DFT results

Compound, Symmetry, Functional, Remark, Result, measured
rhombohedral La4PtAg2In, "R-3m, No. 166", r2SCAN meta-GGA, "metallic, and in good metals electrons carry most of the heat", "ratio of bulk modulus to shear modulus 4.70; longitudinal sound velocity v_L 3.13 km/s; transverse sound velocity 1.27 km/s; Debye sound velocity v_D 1.44 km/s; Debye temperature θ_D 142 K; κ_L,min 0.35 W m⁻¹ K⁻¹", -
cubic ScTiCoRu, "F-43m, No. 216", r2SCAN meta-GGA, -, position of the reflectivity dip 700 nm; reflectance at the local minimum of the reflection spectrum 50 %, -
orthorhombic Ru3CuPtNi7, "Pmmm, No. 47", PBEsol+DMFT, -, largest screened d-shell local moment in the paramagnetic phase 0.479 μ_B; largest instantaneous d-shell magnetic moment 1.601 μ_B; quasiparticle mass enhancement 1.592, -
Li2Mg[B6O7(OH)6]2·2H2O, P-1, r2SCAN+rVV10, -, bulk elastic modulus 33 GPa, -
Ti6NiIn2, P-62m, r2SCAN meta-GGA, -, G-modulus 53.1 GPa; Young's modulus (Y) 137 GPa; Poisson ratio 0.29; density 5.98 g/cm^3; bulk modulus B 111 GPa; universal elastic anisotropy index 0.13, -
LiF, Fm-3m, PBE0, -, computed minimum direct band gap 12.29 eV, band gap 14.2 eV
orthorhombic Cs2AgI3, "Pnma, No. 62", r2SCAN+rVV10, -, r.m.s. amplitude of vibration of iodine parallel to the a axis at 298 K 0.176 Å; u_rms(I) along b at 298 K 0.190 Å; I c-axis RMS displacement at 298 K 0.180 Å, -
tetragonal BaBi4O6Cl2, "I4/mmm, No. 139", r2SCAN+rVV10, -, lightness in the CIE L*a*b* color space 51; CIELAB red-green coordinate a* 2; b* value -2; CIELAB chroma 3, -
tetragonal PrOBr, "P4/nmm, No. 129", r2SCAN+rVV10, -, lattice vibrational free energy at 50 K 40 meV atom⁻¹; lattice vibrational free energy at 100 K 36 meV atom⁻¹; lattice vibrational free energy at 200 K 18 meV atom⁻¹; lattice vibrational free energy at 298 K -9 meV atom⁻¹; lattice vibrational free energy at 600 K -134 meV atom⁻¹; lattice vibrational free energy at 1000 K -359 meV atom⁻¹, -
tetragonal Ba2MgZn4Si3, "P-4m2, No. 115", r2SCAN meta-GGA, -, volume-normalized absorption cross section of a small nanosphere in water (400–700 nm) 12 μm²/μm³; volume-normalized absorption cross section of a small nanosphere in water (700–1350 nm) 5.5 μm²/μm³, -
hexagonal Ca2Co12P7, "P-6, No. 174", r2SCAN with spin–orbit coupling, -, magnetic anisotropy constant K -0.16 MJ/m³; magnetic anisotropy energy (MAE) -0.041 meV per magnetic atom; spin part of the magnetisation 0.35 T, -
tetragonal Zr4CuZn, "P4/mcc, No. 124", r2SCAN meta-GGA, -, size of the Cu NMR quadrupolar coupling C_Q 8.34 MHz; highest NQR transition frequency for Cu 4.17 MHz; V_zz(Zn) 4.52 ×10²¹ V/m²; asymmetry parameter of the electric field gradient at Zn 0.00; size of the Zn NMR quadrupolar coupling C_Q 13.3 MHz; highest NQR transition frequency for Zn 4.00 MHz, -